Computed values

Within r2SCAN with HSE06 band edges, a W3Ti gate on a-HfSiO4 (remark: a learned potential made the glass; doubtful) is found to have a hole barrier height of 4.64 eV.
Within r2SCAN with HSE06 band edges, Ir3Cd on amorphous Al2O3 (remark: a learned potential made the glass; doubtful) is found to have a hole barrier height of 4.012 eV.
Within r2SCAN with dielectric-dependent hybrid r2SCAN band edges, epitaxial HfO2 deposited on Si(001), with 6 added O atoms (remark: this method failed its lab check) is found to have a valence band offset of Si with respect to HfO2 of 5.09 eV and an internal photoemission barrier of 1.27 eV.
a Mg3Pt gate on a-ZrO2 was studied in r2SCAN with HSE06 band edges (remark: a learned potential made the glass; doubtful), where its hole barrier height equals 4.39 eV.